Crystal & Space group & Functional & Remark & Result \\
\hline
trigonal B$_2$NAs & P3m1, no. 156 & SevenNet-l3i5 (machine-learned potential) & doubtful: it relaxed to a cell whose proportions differ from the given one's by over 8% & unit cell volume 36.80 Å³; number of formula units Z 1; volume per atom 9.201 Å³ \\
trigonal Hf$_2$STe$_3$ & P$\bar{3}$m1, no. 164 & rev-vdW-DF2 & - & unit cell volume 341.4 Å³; number of formula units Z 2 \\
tetragonal Sc$_2$Ti$_2$BiSb & I4mm, no. 107 & HSE06 hybrid DFT & - & unit-cell volume (12 atoms) 256.0 Å³ \\
triclinic TlCu$_2$SnF$_8$ & P$\bar{1}$, no. 2 & r2SCAN meta-GGA & - & volume of the unit cell 182.8 Å³; number of atoms in the cell 12; volume per atom 15.23 Å³ \\
cubic Ag & Fm$\bar{3}$m, no. 225 & r2SCAN meta-GGA & - & cell volume (4 atoms) 69.20 Å³ \\
orthorhombic ordered GeS$_{0.5}$Se$_{0.5}$ & Amm2, no. 38 & DFT-LDA & - & cell volume V (8 atoms) 163.4 Å³ \\
hexagonal Ti$_2$Ga & P6$_3$/mmc, no. 194 & DFT-LDA & - & cell volume 90.24 Å³; number of atoms in the cell 6 \\
triclinic Hg$_{15}$Cd$_{16}$NiO$_{16}$Se$_{16}$ & P1, no. 1 & r2SCAN meta-GGA & - & unit cell volume (Z = 1) 1361 Å³ \\
tetragonal Ag$_3$InAl$_2$Se$_6$ & I$\bar{4}$, no. 82 & r2SCAN meta-GGA & - & unit cell volume (48 atoms) 1234 Å³; volume per atom 25.70 Å³ \\
cubic BAs & F$\bar{4}$3m, no. 216 & PET-OMat-S (machine-learned potential) & - & unit-cell volume (8 atoms) 111.9 Å³ \\
cubic Ca$_4$Rh$_7$As$_6$ & Im$\bar{3}$m, no. 229 & r2SCAN meta-GGA & - & unit cell volume (Z = 2) 580.7 Å³ \\
tetragonal RuPd$_2$NiGe$_2$ & P$\bar{4}$m2, no. 115 & HSE06 hybrid DFT & - & volume of the conventional unit cell (6 atoms) 85.57 Å³ \\
tetragonal Ti$_2$CrRh & P4/mmm, no. 123 & GGA-PBEsol & - & unit-cell volume 55.13 Å³; number of atoms in the cell 4; volume per atom 13.78 Å³ \\
tetragonal Tl$_2$CdGeS$_4$ & I$\bar{4}$2m, no. 121 & PET-MAD-S 1.6 (machine-learned potential) & - & unit cell volume 402.7 Å³; number of atoms in the cell 16 \\
Lu7Nb8MoC16 & P-1 & r2SCAN meta-GGA & - & volume of the unit cell 392.3 Å³; number of atoms in the cell 32 \\
rhombohedral NaOCN & R3m, no. 160 & r2SCAN meta-GGA & - & unit-cell volume (hexagonal axes, 12 atoms) 167.2 Å³ \\